At the rev-vdW-DF2 level, the bismuth hydride BiH$_{3}$ (#40) (remark: doubtful) shows a unit cell volume (Z = 4) of 290.5 Å³ and a volume per atom of 18.15 Å³.
According to PBEsol, BaCuTeF (#129) has a unit cell volume (8 atoms) of 176.3 Å³.
At the r²SCAN+rVV10 level, TlHoS2 (R-3m) shows a unit cell volume (hexagonal axes) of 304.4 Å³, a number of atoms in the cell of 12 and a volume per atom of 25.37 Å³.
At the r²SCAN+rVV10 level, Cs$_{2}$PtHg intermetallic (#164) shows a unit cell volume of 157.3 Å³ and a number of atoms in the cell of 4.
According to MACE-MPA-0 (machine-learned potential), the zirconium tungsten titanium silicide Zr$_{2}$WTiSi$_{4}$ (#6) has a unit cell volume of 127.7 Å³ and a number of formula units Z of 1.
According to PBEsol, Sc$_{2}$CF (#141) has a unit cell volume of 199.0 Å³ and a number of formula units Z of 4.
According to vdW-DF3-opt2, Ba3Pt3Al2 (P-62m) has a unit cell volume (8 atoms) of 227.4 Å³ and a volume per atom of 28.43 Å³.
According to r2SCAN, LaCdTl (P-62m) has a unit cell volume (9 atoms) of 254.7 Å³ and a volume per atom of 28.30 Å³.
According to r²SCAN+rVV10, CaSb$_{2}$F$_{8}$ (#12) has a unit cell volume of 341.2 Å³ and a number of atoms in the cell of 22.
At the r²SCAN+U level, the barium iron titanium oxide BaFe$_{2}$TiO$_{6}$ (#160) shows a unit cell volume (hexagonal axes) of 2851 Å³ and a number of atoms in the cell of 240.
At the PET-OMat-S (machine-learned potential) level, AuInS2 (P42/m) shows a unit cell volume (8 atoms) of 276.9 Å³.
According to PBEsol, the iron cobalt boride FeCoB$_{2}$ (#119) has a unit cell volume of 123.2 Å³ and a number of formula units Z of 4.
At the optPBE-vdW level, the rubidium gold iodide Rb$_{5}$AuI$_{4}$ (#139) shows a unit cell volume of 993.7 Å³, a number of formula units Z of 2 and a volume per atom of 49.69 Å³.
According to PET-OMat-S+D3(BJ) (machine-learned potential), CsKLaBiS4 (P2/m) has a unit cell volume (Z = 1) of 236.7 Å³.
At the r2SCAN level, Ba3TiNb4O15 (P4bm) shows a unit cell volume of 635.3 Å³ and a number of atoms in the cell of 46.
At the r²SCAN+D3(BJ) level, simple cubic Bi shows a unit cell volume (1 atom) of 33.67 Å³.
According to PET-OMat-S (machine-learned potential), the silver telluride Ag$_{4}$Te$_{3}$ (#166) has a unit cell volume (hexagonal axes) of 525.5 Å³ and a number of formula units Z of 3.
According to HSE06, BeZnSi$_{2}$Sb$_{4}$ (#82) has a unit cell volume of 414.8 Å³ and a number of atoms in the cell of 16.
At the r2SCAN level, the lithium copper oxide Li$_{8}$Cu$_{2}$O$_{5}$ (#87) shows a unit cell volume of 267.3 Å³ and a number of atoms in the cell of 30.
According to rev-vdW-DF2, Au2CuSn (R3m) has a unit cell volume (hexagonal axes, Z = 3) of 229.1 Å³.
At the SOGGA level, Mg$_{3}$Ru intermetallic (#194) shows a unit cell volume (8 atoms) of 137.5 Å³.
At the PET-OMat-S+D3(BJ) (machine-learned potential) level, ScGaTe3 (Cmc21) shows a unit cell volume of 599.8 Å³, a number of atoms in the cell of 20 and a volume per atom of 29.99 Å³.
At the PBE level, Ga2InAlP3As (Pm) shows a unit cell volume of 184.5 Å³ and a number of formula units Z of 1.
According to PBEsol, Li2Sr (Fd-3m) has a unit cell volume of 750.7 Å³ and a number of formula units Z of 8.